Calculated properties

Compound  Symmetry  Functional  Result
PtGa  Pm-3m  PET-OMat-S (machine-learned potential)  cell volume V 30.76 Å³; number of atoms in the cell 2; volume per atom 15.38 Å³
YCu3Al4O12  Im-3  r2SCAN  cell volume V 359.2 Å³; number of formula units Z 2; volume per atom 8.980 Å³
AgCu2I4  P-42m  r2SCAN  cell volume V 227.8 Å³; number of formula units Z 1; volume per atom 32.54 Å³
Pb2O3  P2_1/c  vdW-DF2  cell volume V 347.4 Å³; number of formula units Z 4
Fe21Al9O40  C2  r2SCAN+U  cell volume V 1428 Å³; number of formula units Z 2
Ni3PdGe4  Pm  PBE  cell volume V 117.3 Å³; number of atoms in the cell 8
W3S5Te  Cm  PET-OMat-S+D3(BJ) (machine-learned potential)  cell volume V 342.0 Å³; number of atoms in the cell 18
ordered In0.5Al0.5P0.5Sb0.5  Pmm2  PBE  cell volume V 111.8 Å³; number of atoms in the cell 4
Au2ZrAl  Pmmn  r2SCAN  cell volume V (8 atoms) 144.3 Å³; volume per atom 18.04 Å³
In4Al2As5Sb  Cm  PET-MAD-S 1.6 (machine-learned potential)  cell volume V 659.0 Å³; number of formula units Z 2
Ga2O3  C2/m  r2SCAN  cell volume V 328.6 Å³; number of atoms in the cell 30
Cs2TlInTe2  Pm  LDA  cell volume V (12 atoms) 499.0 Å³
Y3Ni3Sb4  I-43d  r2SCAN+rVV10  cell volume V (Z = 4) 838.8 Å³; volume per atom 20.97 Å³
V2CoNiSiGe  I2_12_12_1  PBE  cell volume V (Z = 4) 332.4 Å³
U2PtC2  I4/mmm  LDA  cell volume V 147.2 Å³; number of formula units Z 2; volume per atom 14.72 Å³
Cs2Ag2ZrTe4  C222  HSE06  cell volume V 684.7 Å³; number of atoms in the cell 18
WPt3Zn2  P4/mmm  HSE06  cell volume V (6 atoms) 87.68 Å³
SrPd4Si2  P4_2/mnm  r2SCAN  cell volume V (Z = 2) 237.6 Å³; volume per atom 16.97 Å³
Na2S  I4_1/acd  r2SCAN  cell volume V (24 atoms) 524.6 Å³; volume per atom 21.86 Å³
Mn3PdGa8  P4/mmm  r2SCAN  cell volume V (12 atoms) 201.7 Å³; volume per atom 16.81 Å³
Ba2RhNbO6  Fm-3m  r2SCAN  cell volume V (40 atoms) 531.2 Å³
Ti3Zn2CuGa6  C2/m  r2SCAN+D3(BJ)-ATM  cell volume V 347.0 Å³; number of formula units Z 2
Cs2MnF2Cl4  I4/mmm  r2SCAN  cell volume V (18 atoms) 499.9 Å³
Y2Tc2O7  Fd-3m  r2SCAN  cell volume V 1067 Å³; number of atoms in the cell 88; volume per atom 12.13 Å³